DFT results

r2SCAN gives MgCO₃ in P321, no. 150 an energy spacing of the two uppermost valence bands of 0.00 eV.

HSE06 gives substitutional Sn on the Sb site in SrSbS₂F in P-1, no. 2 (lattice site 2i, frac. coords [0.27, 0.6, 0.63]) (remark: further charges may be stable) an E(+1/-1) - E_VBM of 1.10 eV and an E_CBM - E(+1/-1) of 0.95 eV.

r2SCAN predicts that SrAlO2F in Pnma has a ρ of 3.95 g/cm^3, a formation energy with respect to competing phases of 57 meV/atom and a cohesive energy (E_coh) of 5.94 eV atom⁻¹.

BEEF-vdW gives a (001)-oriented La₃PAs₂ surface in Immm, no. 71 (d_slab = 6.4 Å) a specific surface energy of 1.19 J m-2.

r2SCAN+rVV10 gives Bi12TaO20 in I23 an average surface energy γ_avg of the Wulff particle of 0.61 J m-2, an equilibrium morphology flatness of 1, an elongation of the crystal's equilibrium form of 1, a Wulff shape sphericity Ψ of 0.96 and a 5 nm particle formation energy of -1.420 eV atom⁻¹.

r2SCAN predicts that GaAlP₂ in R3m, no. 160 (temp. 300 K) has a phononic part of the thermal conductivity of 55 W m⁻¹ K⁻¹, an isotopically pure lattice thermal conductivity of 56 W m⁻¹ K⁻¹, a lattice thermal conductivity of a polycrystal with 100 nm grains of 18 W m⁻¹ K⁻¹, a thermal diffusivity of the lattice of 32 mm²/s, a CV of 1.72 MJ/(m³ K) and a heat-capacity-weighted anharmonic phonon linewidth as a percentage of frequency of 0.49.

r2SCAN gives Hf₃Zr₃In₂ in Pmmm, no. 47 an unscreened Drude plasma energy of 3.43 eV, a minimum principal-axis bare plasma energy ħω_p,min of 3.31 eV, a lowest plasmon energy of 14.83 eV, a −Re(ε)/Im(ε) at a wavelength of 633 nm of 0.26, an opaque-surface solar absorptance α_sol of 38 % and a luminous transmittance of a 10 nm thick film of 24 %.

r2SCAN gives YHg₂ in P6/mmm, no. 191 a ρ of 11.38 g/cm^3, a formation energy with respect to competing phases of 8 meV/atom, a cohesive energy (E_coh) of 2.18 eV atom⁻¹ and a N(EF) of 0.52 per eV per atom.

HSE06 gives CsAlSb₄ in Pnma, no. 62 a calculated Eg (direct) of 0.90 eV.

r2SCAN gives a (111)-oriented Fe₂PdPt surface in P4/mmm, no. 123 a WF of 4.62 eV.

r2SCAN gives MgCu₂Ag in Pmmn, no. 59 a width of the hyperbolic frequency range of 0.00 eV and an average interband ε₂ between 800 and 2500 nm of 29.

r2SCAN predicts that V₂W₃Ru in I4₁/amd, no. 141 has a shear elastic modulus of 126 GPa, a Young's modulus E of 329 GPa, a Poisson coefficient of 0.30, a ρ of 14.2 g/cm^3, an inverse volume compressibility of 281 GPa and an elastic anisotropy (universal index) of 0.08.

r2SCAN+rVV10 gives LiTaCl₆ in P-31m, no. 162 an average volume per atom of 25.0 Å^3/atom.

r2SCAN+rVV10 gives Na2Al2TeS3 in C2 an average on-site force constant of Na of 33 N/m, an average on-site force constant of Al of 195 N/m, an average on-site force constant of Te of 109 N/m and an average on-site force constant of S of 140 N/m.

HSE06 gives NaCu₃ZrTe₄ in P-43m, no. 215 a calculated Eg (direct) of 2.80 eV, a calculated E_gap with SO coupling of 2.24 eV and a calculated lowest direct bandgap including spin-orbit interaction of 2.77 eV.

r2SCAN gives Mn₂Co₄GeP in I4₁/amd, no. 141 an average volume per atom of 11.2 Å^3/atom.